DFT results

r2SCAN+D4 gives triclinic IrXeF$_7$ [P1] a unit cell volume (9 atoms) of 153.9 Å³.